When tetragonal intermetallic SrScIn₂ [No. 123] is calculated with r²SCAN, the energy above hull (E_hull) is 49 meV/atom, the cohesive energy is 3.17 eV per atom, the electronic DOS g(E_F) is 0.58 per eV per atom, the γ_band is 5.52 mJ/(mol K²) and the D_calc is 5.51 g cm⁻³.

We ran r²SCAN on monoclinic intermetallic Ba₃Pd₂Au₄ [No. 12] and found that its energy above hull (E_hull) is 24 meV/atom, its cohesive energy is 3.85 eV per atom, its electronic DOS g(E_F) is 0.33 per eV per atom, its γ_band is 6.93 mJ/(mol K²), its D_calc is 9.43 g cm⁻³ and its formation enthalpy with spin-orbit coupling is -0.725 eV per atom.

When tetragonal intermetallic PdAuBi [No. 107] is calculated with r²SCAN, the energy above hull (E_hull) is 111 meV/atom, the cohesive energy is 3.36 eV per atom, the electronic DOS g(E_F) is 0.36 per eV per atom, the γ_band is 2.58 mJ/(mol K²), the D_calc is 14.12 g cm⁻³ and the formation enthalpy with spin-orbit coupling is -0.021 eV per atom.

When Pt8ZnAl2 [C2/m] is calculated with r²SCAN, the energy above hull (E_hull) is 80 meV/atom, the cohesive energy is 5.50 eV per atom, the electronic DOS g(E_F) is 0.62 per eV per atom, the γ_band is 16.2 mJ/(mol K²), the D_calc is 17.08 g cm⁻³ and the formation enthalpy with spin-orbit coupling is -0.551 eV per atom.

We ran r²SCAN on tetragonal intermetallic Ca₂Zn₄In₃Ga [No. 115] and found that its energy above hull (E_hull) is 83 meV/atom, its cohesive energy is 2.32 eV per atom, its electronic DOS g(E_F) is 0.36 per eV per atom, its γ_band is 8.5 mJ/(mol K²) and its D_calc is 5.80 g cm⁻³.

We ran r²SCAN on Sc2Co21B6 [Fm-3m] and found that its energy above hull (E_hull) is 43 meV/atom, its cohesive energy is 5.17 eV per atom, its electronic DOS g(E_F) is 0.85 per eV per atom, its γ_band is 58.3 mJ/(mol K²) and its D_calc is 7.93 g cm⁻³.

When monoclinic manganese aluminum silicide Mn₂Al₃Si₂ [No. 8] is calculated with r²SCAN, the energy above hull (E_hull) is 130 meV/atom, the cohesive energy is 3.94 eV per atom, the electronic DOS g(E_F) is 0.28 per eV per atom, the γ_band is 4.69 mJ/(mol K²) and the D_calc is 4.45 g cm⁻³.

When rhombohedral strontium phosphide Sr₂P [No. 166] is calculated with r2SCAN+rVV10, the energy above hull (E_hull) is 69 meV/atom, the cohesive energy is 3.49 eV per atom, the electronic DOS g(E_F) is 0.30 per eV per atom, the γ_band is 2.16 mJ/(mol K²) and the D_calc is 2.80 g cm⁻³.

When trigonal intermetallic Ca₂MgIn₆ [No. 164] is calculated with r²SCAN, the energy above hull (E_hull) is 59 meV/atom, the cohesive energy is 2.62 eV per atom, the electronic DOS g(E_F) is 0.35 per eV per atom, the γ_band is 7.47 mJ/(mol K²) and the D_calc is 5.54 g cm⁻³.

When Y2PdPtAl4 [Amm2] is calculated with r²SCAN, the energy above hull (E_hull) is 1 meV/atom, the cohesive energy is 5.01 eV per atom, the electronic DOS g(E_F) is 0.35 per eV per atom, the γ_band is 6.64 mJ/(mol K²), the D_calc is 6.41 g cm⁻³ and the formation enthalpy with spin-orbit coupling is -0.955 eV per atom.

We ran r²SCAN on La4Pt3Ga [Pmm2] and found that its energy above hull (E_hull) is 27 meV/atom, its cohesive energy is 5.55 eV per atom, its electronic DOS g(E_F) is 0.74 per eV per atom, its γ_band is 14.00 mJ/(mol K²), its D_calc is 9.67 g cm⁻³ and its formation enthalpy with spin-orbit coupling is -1.077 eV per atom.

When tetragonal intermetallic La₂Ni₃AuGa₄ [No. 115] is calculated with r²SCAN, the energy above hull (E_hull) is 59 meV/atom, the cohesive energy is 4.25 eV per atom, the electronic DOS g(E_F) is 0.72 per eV per atom, the γ_band is 17.0 mJ/(mol K²), the D_calc is 8.48 g cm⁻³ and the formation enthalpy with spin-orbit coupling is -0.602 eV per atom.

When Cs(O2)4 [C2/m] is calculated with r²SCAN, the energy above hull (E_hull) is 0.0 meV/atom, the cohesive energy is 2.95 eV per atom, the electronic DOS g(E_F) is 0.46 per eV per atom, the γ_band is 9.72 mJ/(mol K²) and the D_calc is 2.87 g cm⁻³.

We ran r²SCAN on orthorhombic intermetallic SrAu₅Al₂ [No. 71] and found that its energy above hull (E_hull) is 44 meV/atom, its cohesive energy is 3.77 eV per atom, its electronic DOS g(E_F) is 0.33 per eV per atom, its γ_band is 6.24 mJ/(mol K²), its D_calc is 11.51 g cm⁻³ and its formation enthalpy with spin-orbit coupling is -0.522 eV per atom.

When tetragonal intermetallic MnFeAl₄ [No. 123] is calculated with r²SCAN, the energy above hull (E_hull) is 35 meV/atom, the cohesive energy is 3.93 eV per atom, the electronic DOS g(E_F) is 0.21 per eV per atom, the γ_band is 2.94 mJ/(mol K²) and the D_calc is 4.54 g cm⁻³.

When orthorhombic intermetallic La₅RuSn₂ [No. 55] is calculated with r²SCAN, the energy above hull (E_hull) is 0.0 meV/atom, the cohesive energy is 4.77 eV per atom, the electronic DOS g(E_F) is 0.86 per eV per atom, the γ_band is 16.24 mJ/(mol K²), the D_calc is 6.71 g cm⁻³ and the formation enthalpy with spin-orbit coupling is -0.714 eV per atom.